CoTi2S4 (space group #227) was studied in r2SCAN meta-GGA, where its E_f equals -1.31 eV/atom.